Calculated properties

Task: estimate the GGA-PBEsol result for As$_2$CdSr$_2$ (space group #36).
Answer: unit cell volume (20 atoms) 559.2 Å³

Task: estimate the r²SCAN result for RuSi$_2$ (space group #71).
Answer: unit cell volume 83.74 Å³ and number of formula units Z 2

Q: What does r2SCAN+D3(BJ) give for 1T-PtS2 (space group P-3m1)?
A: The unit cell volume is 55.49 Å³ and the number of formula units Z is 1.

Task: estimate the r²SCAN result for AgCl$_6$InRb$_2$ double perovskite (space group #225).
Answer: unit cell volume 1129 Å³, number of atoms in the cell 40 and volume per atom 28.24 Å³

Task: estimate the r2SCAN+D4 result for Cs2Ag2TiS4 (space group P42/mcm).
Answer: unit cell volume (18 atoms) 497.7 Å³

Q: What does SevenNet-0 (machine-learned potential) give for Co$_6$Ni$_5$Ru$_3$ (space group #156)?
A: The unit cell volume (Z = 1) is 163.6 Å³ and the volume per atom is 11.68 Å³.

Q: What does GGA-PBEsol give for MoB-type BW?
A: The unit cell volume is 164.2 Å³ and the number of formula units Z is 8.

Q: What does PBE+D3 give for As$_3$Sn$_4$ (space group #166)?
A: The unit cell volume (hexagonal axes) is 521.9 Å³, the number of formula units Z is 3 and the volume per atom is 24.85 Å³.

Q: What does r²SCAN give for Ge$_3$Mn$_5$ (space group #193)?
A: The unit cell volume (Z = 2) is 223.8 Å³.

Task: estimate the PET-OMAD-S (machine-learned potential) result for BiPd$_{12}$SbY$_2$ (space group #139).
Answer: unit cell volume (32 atoms) 526.8 Å³

Task: estimate the r2SCAN+D4 result for H$_4$HgSi (space group #11).
Answer: unit cell volume (12 atoms) 183.1 Å³

Q: What does HSE give for Hg$_4$MgS$_6$Zn (space group #8)?
A: The unit cell volume is 583.6 Å³ and the number of atoms in the cell is 24.

Q: What does HSE give for FeHfNi$_4$ (space group #160)?
A: The unit cell volume (hexagonal axes) is 230.7 Å³ and the number of formula units Z is 3.

Q: What does GGA-PBE give for Zr3VO8 (space group Immm)?
A: The unit cell volume is 295.6 Å³ and the number of formula units Z is 2.

Task: estimate the r²SCAN result for SrGaO(BO3) (space group Pbam).
Answer: unit cell volume 824.9 Å³, number of formula units Z 8 and volume per atom 14.73 Å³

Q: What does SevenNet-0 (machine-learned potential) give for MgNi4P2 (space group R-3m)?
A: The unit cell volume (hexagonal axes) is 269.1 Å³ and the number of formula units Z is 3.

Task: estimate the r²SCAN result for AgSr$_2$Zn$_3$ (space group #44).
Answer: unit cell volume 305.5 Å³ and number of formula units Z 2

Task: estimate the HSE result for BaF$_4$OTi (space group #29).
Answer: unit cell volume (Z = 4) 437.4 Å³

Task: estimate the GFN1-xTB (tight binding) result for CGeSi$_{10}$ (space group #8).
Answer: unit cell volume 484.9 Å³, number of atoms in the cell 24 and volume per atom 20.20 Å³

Q: What does r2SCAN+rVV10 give for CoGeMnZr (space group #216)?
A: The unit cell volume (16 atoms) is 214.4 Å³.

Task: estimate the r²SCAN result for BaFe$_2$O$_2$S$_2$ (space group #69).
Answer: unit cell volume 605.9 Å³ and number of formula units Z 4

Task: estimate the r²SCAN result for ordered Cd$_{0.6}$Zn$_{0.4}$Te (space group #160).
Answer: unit cell volume (hexagonal axes) 975.8 Å³, number of atoms in the cell 30 and volume per atom 32.53 Å³

Task: estimate the rVV10 result for WMo2S4Te2 (space group Cm).
Answer: unit cell volume 381.9 Å³ and number of atoms in the cell 18

Q: What does r²SCAN give for CuMn$_2$Te$_4$ (space group #227)?
A: The unit cell volume (Z = 8) is 1444 Å³.